Computed values

At the r2SCAN with HSE06 band edges level, a substitutional aluminum impurity at the silicon site (Al_Si) in moganite (SiO2) (site 8f at 0.17 0.25 0.15) (remark: further charges may be stable) shows an emission width at 300 K (electron capture at charge 0) of 0.87 eV.
At the r2SCAN level, InTi2Sb3 (space group P-4m2) shows a field gradient Vzz (Ti) of -1.74 ×10²¹ V/m², a field gradient's asymmetry (Ti) of 0.82, a quadrupole coupling size (Ti) of 10.4 MHz, a highest NQR line (Ti) of 2.06 MHz, a field gradient Vzz (In) of -8.44 ×10²¹ V/m² and a field gradient's asymmetry (In) of 0.02.
According to r2SCAN, SnV3 (space group Cmcm) has a plasma frequency of 2.88 eV, a rms Fermi velocity of 2.53 ×10⁵ m/s, a lowest plasma frequency of 2.57 eV and a highest plasma frequency of 3.31 eV.
At the r2SCAN level, Mg2Gd2O5 (space group Pnnm) shows a calculated band gap of 3.99 eV.
According to r2SCAN, Al2MnSeS3 (space group P1) has a formation energy of -1.18 eV/atom.
According to HSE12, BiLi2Rb4Sb (space group Amm2) (-1.5% uniaxial strain along [001]) (remark: without LO-TO splitting) has a highest zone-center phonon frequency of 435 cm-1.
According to r2SCAN, Ta3Ru8Al5 (space group Pm-3m) has a net magnetic moment of 0.00 μB/atom.
At the r2SCAN+U+rVV10 shifted to the HSE06 gap level, MnHgLi2Br6 (space group R3) shows a refractive index at long wavelengths of 2.07, an electronic permittivity of 4.26, a refractive index at 589 nm of 2.17, a birefringence at long wavelengths of 0.018, a birefringence at 589 nm of 0.013 and an onset of direct absorption at 1 per μm of 3.10 eV.
According to r2SCAN, argyrodite Cu8SiS6 has a formation energy of -0.33 eV/atom.
At the r2SCAN+rVV10 level, Ta5Se2 (space group I4/mmm) shows an elastic constant (C11) of 234 GPa, an elastic constant (C12) of 132 GPa, an elastic constant (C13) of 34.5 GPa, an elastic constant (C33) of 85.5 GPa, an elastic constant (C44) of 27.7 GPa and an elastic constant (C66) of 94.9 GPa.
According to r2SCAN+rVV10, a-Si-Ca-O (cation ratio Si:Ca = 57:43) (remark: a learned potential made the glass) has a Cahill-Pohl minimum thermal conductivity at 300 K of 0.99 W/(m K), a Cahill-Pohl minimum thermal conductivity at high temperature of 1.1 W/(m K), a longitudinal speed of sound of 5.59 km/s and a transverse speed of sound of 3.08 km/s.
According to r2SCAN with HSE06 band edges, fluorine at an interstitial site (F_i) in ZB GaAs (remark: further charges may be stable) has a transition level above valence band (+1/-1) of 0.06 eV and a transition level below conduction band (+1/-1) of 1.29 eV.